At the DFT-PBEsol level, ordered In0.5GaAl0.5O3 [Pna21] shows a magnetic moment of 0.00 μB per atom.
According to DFT-r2SCAN, Mg6CdZnO8 [P4/mmm] (at 300 K) has a phononic part of the thermal conductivity for heat flow along the crystallographic a axis of 12 W/m-K, a phonon thermal conductivity along b of 12 W/m-K and a c-axis phonon thermal conductivity k_ph of 11 W/m-K.
At the DFT-r2SCAN level, amorphous Ta38Ga37Ti25 oxide (remark: a learned potential made the glass) shows a static relative permittivity of 16.045.
At the r²SCAN+rVV10 level, Rb6HCl5 [C2/m] shows a hole mass 12° off the c-axis of 29 m0, an effective mass of holes in the b direction of 37 m0 and a m_h* (12° from a*) of 40 m0.
At the DFT-r2SCAN level, LaAg2In [P63/mmc] shows a ⟨q_Bader⟩(La) of 1.49 e, a ⟨q_Bader⟩(Ag) of -0.68 e and a ⟨q_Bader⟩(In) of -0.12 e.
At the DFT-HSE06 level, Al2WO6 [P42/mnm] shows an ε_∞ of 4.24, a refractive index of 2.06, an optical anisotropy Δn of 0.104, a normal-incidence reflectance below the band gap of 0.120 and an optical polarizability of 10.7 Å³ per formula unit.
At the DFT-r2SCAN level, Sr3RhN3 [P63/m] shows an EFG V_zz (N) of -3.91 ×10²¹ V/m², an asymmetry parameter of the electric field gradient at N of 0.47, a modulus of the nitrogen nuclear quadrupole coupling e²Qq/h of 1.93 MHz and a highest-frequency N NQR line of 1.68 MHz.
According to r²SCAN+U, Rb2CuClF3 [Aea2] has a μ_0M of 0.081 T.
At the r²SCAN+rVV10 level, C18H14FNO4 [P21] shows a Bader volume averaged over C sites of 9.1 Å3, a Bader volume averaged over H sites of 6.2 Å3, a Bader volume averaged over O sites of 15.9 Å3, a Bader volume averaged over N sites of 10.7 Å3 and a Bader volume averaged over F sites of 15.7 Å3.
At the r²SCAN+rVV10 with HSE06 band edges level, K vacancy in K2GeSe3 [P-1] (site 2i at 0.1 0.2 0.12) (remark: further charges may be stable) shows a charge-state transition level (0/-1) referenced to the VBM of 0.88 eV and a charge-state transition level (0/-1) under the CBM of 1.78 eV.
According to r²SCAN with HSE06 band edges, a native Ge interstitial (Ge_i) in Al2GeSe [I-42d] has a FWHM at 300 K of the luminescence from hole capture by a centre of charge 0 of 0.31 eV.
According to r²SCAN+rVV10, rock salt-structured TiC(001) with a Ti(0001) overlayer (remark: this method failed its lab check) has an ideal work of separation (W_sep) of 3.91 J/m², a work of adhesion (lesser of the work of separation and twice the metal surface energy) of 3.91 J/m² and an equilibrium contact angle of 51 degrees.